Computed values

hybrid DFT (HSE06) predicts that the nickel scandium chloride NiSc7Cl12 (R-3) has an optical dielectric constant of 5.31, a n of 2.30, an optical anisotropy Δn of 0.254, a R (below E_g) of 0.156 and an electronic polarizability α_e of 64.9 Å³ per formula unit. DFT (r2SCAN) gives CaMg(AsO4)F (C2/c) an optical dielectric constant of 2.81, an ionic dielectric constant of 7.51, a n of 1.68, an optical anisotropy Δn of 0.036, a R (below E_g) of 0.064 and an electronic polarizability α_e of 8.73 Å³ per formula unit. When it is measured, the refractive index is 1.66 (tilasite, single crystal, at 589 nm, single listed index).